[r2SCAN + SOC] BaMg2CoGa in P4/mmm: orbital moments (spins along c, Co) = 0.054 μB
[r²SCAN] LaNi2Pt3 in P6/mmm: volume = 16.8 Å³/atom